Compound & Symmetry & Method & Result \\
\hline
Hf3ScTe8 & R-3m & r²SCAN+rVV10 & real part ε_1 of the complex permittivity for 633 nm light -0.53; imaginary part of the dielectric function at 633 nm 13 \\
InCu & C2/m & r²SCAN & real part ε_1 of the complex permittivity for 633 nm light -17; imaginary part of the dielectric function at 633 nm 35 \\
V2Ta3B6 & Cmmm & r²SCAN & imaginary part of the dielectric function at 633 nm 21 \\
Mg2Ru5AlP2 & P4/mbm & r²SCAN & real part ε_1 of the complex permittivity for 633 nm light 4.4; imaginary part of the dielectric function at 633 nm 13 \\
AuPdZr4 & Cmmm & r²SCAN & real part ε_1 of the complex permittivity for 633 nm light -5.2; imaginary part of the dielectric function at 633 nm 33 \\
AlGaPtRu & F-43m & r²SCAN & real part ε_1 of the complex permittivity for 633 nm light 3.0; imaginary part of the dielectric function at 633 nm 16 \\
Al3Ir2NiZr2Sc & Amm2 & r²SCAN & real part ε_1 of the complex permittivity for 633 nm light 4.2; imaginary part of the dielectric function at 633 nm 22 \\
Y2Pd3P & Fmmm & r²SCAN & real part ε_1 of the complex permittivity for 633 nm light -4.8; imaginary part of the dielectric function at 633 nm 21 \\
Zn5MoTi6 & Cmmm & r²SCAN & real part ε_1 of the complex permittivity for 633 nm light 4.8; imaginary part of the dielectric function at 633 nm 24 \\
Zr4C3Sb & P63/mmc & r²SCAN & real part ε_1 of the complex permittivity for 633 nm light -2.8; imaginary part of the dielectric function at 633 nm 15 \\
Rb3Mn4F12 & Im-3m & r²SCAN+U & real part ε_1 of the complex permittivity for 633 nm light 1.2; imaginary part of the dielectric function at 633 nm 0.07 \\
PtIrCa2N & P4/mmm & r²SCAN & real part ε_1 of the complex permittivity for 633 nm light -7.1; imaginary part of the dielectric function at 633 nm 13 \\
ZnIr3Y2 & R-3m & r²SCAN & real part ε_1 of the complex permittivity for 633 nm light -0.32; imaginary part of the dielectric function at 633 nm 18 \\
PdRu2Sc3 & P4/mmm & r²SCAN & real part ε_1 of the complex permittivity for 633 nm light -1.4; imaginary part of the dielectric function at 633 nm 13 \\
Ga4Mg7Sr3 & C2/m & r²SCAN & real part ε_1 of the complex permittivity for 633 nm light -6.5; imaginary part of the dielectric function at 633 nm 16 \\
AlAuCuZr & P63mc & r²SCAN & real part ε_1 of the complex permittivity for 633 nm light 10; imaginary part of the dielectric function at 633 nm 18 \\